Calculated properties

compound & space group & theory & remark & result \\
\hline
Mn4FeGe3 & P-6c2 & DFT-r2SCAN & - & calculated band-gap energy 0.00 eV \\
stack of two AlSiSe3 monolayers & - & r²SCAN+rVV10 & this method failed a lab check: work of separation & interlayer separation energy 0.246 J/m2 \\
hübnerite (MnWO4) & - & r²SCAN+rVV10 & - & calculated Eg^dir 1.87 eV \\
Ce2Tc3Cu & C2/m & DFT-r2SCAN & - & L* (CIELAB colour) 84; CIE a* 1; CIE 1976 b* coordinate 0.00; CIE 1976 a,b chroma 1 \\